Simulation summary

With r2SCAN, we obtain for monoclinic La6Au2S (P21/c) an EFG Vzz (S) of 0.47 ×10²¹ V/m², a S quadrupolar asymmetry parameter ηQ of 0.37, a magnitude of e²qQ/h at the S site of 0.789 MHz and a position of the highest-frequency peak in the sulfur NQR spectrum of 0.403 MHz.
With HSE06 + SOC, we obtain for trigonal BaCa2Sb2 (P-3m1) a ni(900 K) of 6.6e+15 cm⁻³.
With r2SCAN, we obtain for Mn2Fe (Cmcm) a magnetic moment on the iron atom of 2.92 μ_B.
Calculations on SrLa2FeO5 (I4/mcm) with PBE+U yield an E_form of -3.08 eV per atom.
With r2SCAN, we obtain for the 189Os Mössbauer spectrum of Gd2OsIrP2O2 (P-4m2) an osmium isomer shift δIS (rel. to Ir-189 source) of 0.59 mm/s.
In experiments on CaWO4 (I41/a), the formation enthalpy is -387 kcal/mol (298 K). Calculations on CaWO4 (Cmc21) with r2SCAN yield an E_form of -2.77 eV per atom.
Calculations on triclinic Pd4Cu5Ge (P-1) with r2SCAN yield a Re εr at 633 nm wavelength of -9.9 and an imaginary part of the dielectric function at 633 nm of 19.
With PBEsol+DMFT, we obtain for the (10-10) surface of Y2Fe3Al (P63/mmc) (8.9 Å film) a calculated band gap Eg of 0.00 eV.
With r²SCAN+rVV10, we obtain for triclinic C12H12Cl4CuN2 (P-1) a shear modulus μ of 6.7 GPa, a Young's modulus (Y) of 18.2 GPa, a Poisson's ratio σ of 0.35, a crystallographic density Dx of 1.88 g cm⁻³, a bulk modulus of 16.5 GPa and an A^U of 17.
With HSE06, we obtain for tetragonal ZrCu2Ge2 (I4/mmm) a lowest zone-center optical phonon frequency (negative if imaginary) of 79.37 1/cm.
With HSE06, we obtain for Si on As's site next to a vacancy of B in cubic BAs (F-43m) a total magnetization for charge state q = 0 of 2 μ_B, a total magnetization for charge state q = -1 of 1 μ_B and a total magnetization for charge state q = -2 of 0 μ_B.
Calculations on a disordered solid solution of SnS0.262O1.738 (P42/mnm) with HSE06 yield a calculated band gap Eg of 1.19 eV.
Calculations on a self-trapped hole polaron in orthorhombic SrLaGa3O7 (Cmm2) with r2SCAN yield a trapping energy of 0.90 eV, a level position above the VBM of 2.23 eV and a distortion energy E_dist of 1.33 eV.
With r2SCAN, we obtain for tetragonal Li4SrN2 (I41/amd) a Pugh's ratio B/G of 1.87, a longitudinal wave velocity of 6.30 km/s, a transverse sound velocity of 3.52 km/s, a vm of 3.92 km/s, a Debye temperature θD of 486 K and a minimum lattice thermal conductivity κ_min of 1.3 W m-1 K-1.
Calculations on monoclinic NaGeNbO5 (P21/c) with r2SCAN yield an E_above_hull of 0.0 meV atom⁻¹, an energy of cohesion of 5.60 eV per atom and a crystallographic density Dx of 4.33 g cm⁻³.
Calculations on rhombohedral V6Fe7 (R-3m) with r²SCAN + SOC yield a MAE density of 0.45 MJ/m³, a MCA energy of 0.041 meV per magnetic atom, an anisotropy field Ba of 1.9 T, a hardness parameter κ of 1.30, a BH_max limit of 67 kJ/m³ and a spin-only saturation magnetization μ₀M_s of 0.58 T.
With PBEsol, we obtain for tetragonal ScTi2Co3 (P4/mmm) a crystallographic density Dx of 6.57 g cm⁻³, a signed distance to the hull of all other phases (positive above) of -2 meV atom⁻¹ and a density of states at the Fermi energy of 0.96 per eV per atom.
With HSE06, we obtain for RuPt6Ni (P4/mmm) a calculated band gap Eg of 0.00 eV.
With r2SCAN, we obtain for the (0001) surface of Nb6Si2O11 (P-3m1) a surface energy of 1.27 J/m2.
Calculations on monoclinic BeMn2F6 (C2/c) with r²SCAN+DMFT at 600 K yield a proportion of states on the magnetic ions at the poorer edge of the DMFT band gap, defined as 0 if the gap is absent or set by a broad band of 0.00 %.
With r²SCAN+rVV10 with HSE06 band edges, we obtain for a Cu3TaSe4(100)/Si(110) heterostructure, lattice match 4 a valence-band offset (Cu3TaSe4 minus Si) of -0.915 eV and a conduction-band offset (Cu3TaSe4 minus Si) of 0.364 eV.
Calculations on tetragonal CaZnN (P42/mmc) with r2SCAN yield a volume per atom of 16.3 Å³/atom.
With r2SCAN, we obtain for tetragonal LaCo2SbAs (P4/nmm) a net spin magnetisation including spin-orbit coupling of 1.32 μB per formula unit.
With r2SCAN, we obtain for orthorhombic SrSc2S4 (Pnma) (at 600 K) a phonon frequency at 50% of cumulative κ_lat (grain size 100 nm) of 76 1/cm and a phonon frequency at 90% of cumulative κ_lat (grain size 100 nm) of 205 1/cm.